Calculated properties

B4PAs2Sb in R3m, +1% biaxial strain in the (11-20) plane, other dimensions held by SevenNet-l3i5 (machine-learned potential) -> lowest zone-center optical phonon frequency (negative if imaginary) 79.21 cm-1
trigonal CoMn₆Nb₄Si in P3̄m1, No. 164, double counting: fixed, bands: pbesol, kelvin: 600 by PBEsol+DMFT at 600 K with a fixed double counting -> magnetic-ion share of the DMFT DOS at the gap edge where that share is smaller (0 if gapless or if a wide band sets the gap) 0.00 %
LiIn2CrF6 in Fm-3m by HSE06 -> calculated E_g 3.2 eV
tetragonal IrHoSi₃ in I4mm, No. 107 by r2SCAN -> Ho 5d partial density of states at the Fermi level per eV per Ho atom 0.22, Ir 5d partial density of states at the Fermi level per eV per Ir atom 0.22, Si 3p partial density of states at the Fermi level per eV per Si atom 0.18